Simulation summary

compound & symmetry & method & result \\
\hline
N & P63/mmc & r²SCAN+rVV10 & unit cell volume (4 atoms) 76.50 Å³ \\
K$_2$ClI & R$\bar{3}$m, #166 & RPBE & unit cell volume (hexagonal axes) 512.3 Å³; number of formula units Z 3; volume per atom 42.69 Å³ \\
NaTi$_2$O$_4$ & Pnma, #62 & SevenNet-l3i5 (machine-learned potential) & unit cell volume (Z = 4) 301.1 Å³; volume per atom 10.75 Å³ \\
Rb$_2$Cs$_2$Zn$_4$As$_3$P & Cm, #8 & DFT (r2SCAN) & unit cell volume 695.1 Å³; number of atoms in the cell 24; volume per atom 28.96 Å³ \\